First-principles data

| crystal | symmetry | method | TCR at 300 K [% per K] | specific electrical resistance at 77 K [uOhm cm] | 300 K resistivity of a 8 nm line along the most conductive of the three axes [uOhm cm] | electronic mean free path λ at T = 300 K weighted by contribution to the current [nm] | Drude relaxation time at 300 K [fs] | Wiedemann–Franz electronic thermal conductivity at 300 K [W/(m·K)] |
|---|---|---|---|---|---|---|---|---|
| Heusler ScAu<sub>2</sub>In | - | r2SCAN | 0.34 | 5.1 | 33 | 5.3 | 5.7 | 32 |
| A15 Mo3Al | Pm-3n | r2SCAN | 0.39 | 2.2 | 45 | 7.3 | 13 | 34 |
| Cu2 Rh1 Zr1 | I4/mmm | r2SCAN | 0.36 | 2.0 | 21 | 15 | 18 | 59 |
| Au2 In1 Tb2 | P4/mbm | r2SCAN | 0.34 | 12 | 38 | 3.9 | 6.4 | 14 |
| α-titanium silicon carbide | - | r2SCAN | 0.44 | 1.7 | 33 | 9.1 | 14 | 39 |
| epsilon-tantalum nitride | P-62m | r2SCAN | 0.44 | 1.2 | 31 | 34 | 40 | 64 |
| S1 Sc6 Te2 | C2/m | PBEsol+SOC | 0.37 | 11 | 58 | 3.9 | 14 | 10 |